Calculated properties

CaPdAl₉ in P6₃/mmc, hexagonal
functional: r2SCAN
bare plasma frequency ω_pl: 4.52 eV
r.m.s. Fermi speed: 7.06 ×10⁵ m/s
figure of merit ρ_0λ: 17.8 ×10⁻¹⁶ Ω m²
smallest intraband plasma frequency: 4.34 eV
maximum plasma frequency: 4.61 eV
ρλ product along the best axis: 17.2 ×10⁻¹⁶ Ω m²

Pd₄Cu₅Si in P-1, triclinic
functional: r2SCAN
bare plasma frequency ω_pl: 5.26 eV
r.m.s. Fermi speed: 7.26 ×10⁵ m/s
figure of merit ρ_0λ: 13.6 ×10⁻¹⁶ Ω m²
smallest intraband plasma frequency: 4.21 eV
maximum plasma frequency: 6.34 eV
ρλ product along the best axis: 9.66 ×10⁻¹⁶ Ω m²

Cu2AuAl in P4/mmm
functional: r2SCAN
bare plasma frequency ω_pl: 8.82 eV
r.m.s. Fermi speed: 12.0 ×10⁵ m/s
figure of merit ρ_0λ: 7.65 ×10⁻¹⁶ Ω m²
smallest intraband plasma frequency: 8.58 eV
maximum plasma frequency: 8.94 eV
ρλ product along the best axis: 7.52 ×10⁻¹⁶ Ω m²

LaScPd₂Sn₂ in P-3m1, trigonal
functional: r2SCAN
bare plasma frequency ω_pl: 3.87 eV
r.m.s. Fermi speed: 6.08 ×10⁵ m/s
figure of merit ρ_0λ: 20.5 ×10⁻¹⁶ Ω m²
smallest intraband plasma frequency: 3.62 eV
maximum plasma frequency: 3.99 eV
ρλ product along the best axis: 19.9 ×10⁻¹⁶ Ω m²

TlAg₆O₈(NO₃) in Fmm2, orthorhombic
functional: r2SCAN
bare plasma frequency ω_pl: 1.78 eV
r.m.s. Fermi speed: 1.91 ×10⁵ m/s
figure of merit ρ_0λ: 32.0 ×10⁻¹⁶ Ω m²
smallest intraband plasma frequency: 1.72 eV
maximum plasma frequency: 1.81 eV
ρλ product along the best axis: 30.5 ×10⁻¹⁶ Ω m²

Rh2PtSn4 in C2/m
functional: r2SCAN
bare plasma frequency ω_pl: 4.30 eV
r.m.s. Fermi speed: 6.63 ×10⁵ m/s
figure of merit ρ_0λ: 18.3 ×10⁻¹⁶ Ω m²
smallest intraband plasma frequency: 3.18 eV
maximum plasma frequency: 4.91 eV
ρλ product along the best axis: 14.8 ×10⁻¹⁶ Ω m²

Y₄CON₂ in I4/mmm, tetragonal
functional: r2SCAN
bare plasma frequency ω_pl: 0.80 eV
r.m.s. Fermi speed: 4.21 ×10⁵ m/s
figure of merit ρ_0λ: 334 ×10⁻¹⁶ Ω m²
smallest intraband plasma frequency: 0.72 eV
maximum plasma frequency: 0.83 eV
ρλ product along the best axis: 319 ×10⁻¹⁶ Ω m²

Sc₂Ni₂Zn₃ in C2/m, monoclinic
functional: r2SCAN
bare plasma frequency ω_pl: 4.15 eV
r.m.s. Fermi speed: 4.36 ×10⁵ m/s
figure of merit ρ_0λ: 13.7 ×10⁻¹⁶ Ω m²
smallest intraband plasma frequency: 2.79 eV
maximum plasma frequency: 5.03 eV
ρλ product along the best axis: 9.95 ×10⁻¹⁶ Ω m²

SrMgZn₂ in P6₃/mmc, hexagonal
functional: r2SCAN
bare plasma frequency ω_pl: 4.88 eV
r.m.s. Fermi speed: 6.98 ×10⁵ m/s
figure of merit ρ_0λ: 15.2 ×10⁻¹⁶ Ω m²
smallest intraband plasma frequency: 3.80 eV
maximum plasma frequency: 5.33 eV
ρλ product along the best axis: 13.2 ×10⁻¹⁶ Ω m²

ScTaB3 in Cmcm
functional: r2SCAN
bare plasma frequency ω_pl: 4.80 eV
r.m.s. Fermi speed: 5.79 ×10⁵ m/s
figure of merit ρ_0λ: 13.0 ×10⁻¹⁶ Ω m²
smallest intraband plasma frequency: 3.92 eV
maximum plasma frequency: 6.12 eV
ρλ product along the best axis: 7.95 ×10⁻¹⁶ Ω m²

YMn₅Al₇ in Cm, monoclinic
functional: r2SCAN
bare plasma frequency ω_pl: 1.50 eV
r.m.s. Fermi speed: 1.57 ×10⁵ m/s
figure of merit ρ_0λ: 37.3 ×10⁻¹⁶ Ω m²
smallest intraband plasma frequency: 1.32 eV
maximum plasma frequency: 1.60 eV
ρλ product along the best axis: 32.0 ×10⁻¹⁶ Ω m²

Mn₃Ni₁₂Ga in P4/mmm, tetragonal
functional: r2SCAN
bare plasma frequency ω_pl: 4.33 eV
r.m.s. Fermi speed: 4.28 ×10⁵ m/s
figure of merit ρ_0λ: 13.2 ×10⁻¹⁶ Ω m²
smallest intraband plasma frequency: 3.84 eV
maximum plasma frequency: 4.56 eV
ρλ product along the best axis: 11.3 ×10⁻¹⁶ Ω m²

MoCr2Ga in Ama2
functional: r2SCAN
bare plasma frequency ω_pl: 2.91 eV
r.m.s. Fermi speed: 3.10 ×10⁵ m/s
figure of merit ρ_0λ: 19.0 ×10⁻¹⁶ Ω m²
smallest intraband plasma frequency: 2.83 eV
maximum plasma frequency: 2.98 eV
ρλ product along the best axis: 18.0 ×10⁻¹⁶ Ω m²

MoCr₂PtN in P4/mmm, tetragonal
functional: r2SCAN
bare plasma frequency ω_pl: 4.66 eV
r.m.s. Fermi speed: 4.22 ×10⁵ m/s
figure of merit ρ_0λ: 10.6 ×10⁻¹⁶ Ω m²
smallest intraband plasma frequency: 4.49 eV
maximum plasma frequency: 4.98 eV
ρλ product along the best axis: 9.27 ×10⁻¹⁶ Ω m²

Ca₂AgGe in Fm-3m, cubic
functional: r2SCAN
bare plasma frequency ω_pl: 4.19 eV
r.m.s. Fermi speed: 5.40 ×10⁵ m/s
figure of merit ρ_0λ: 17.9 ×10⁻¹⁶ Ω m²

Ni2MnGa in I4/mmm
functional: r2SCAN
bare plasma frequency ω_pl: 6.73 eV
r.m.s. Fermi speed: 7.69 ×10⁵ m/s
figure of merit ρ_0λ: 8.92 ×10⁻¹⁶ Ω m²
smallest intraband plasma frequency: 6.07 eV
maximum plasma frequency: 7.90 eV
ρλ product along the best axis: 5.66 ×10⁻¹⁶ Ω m²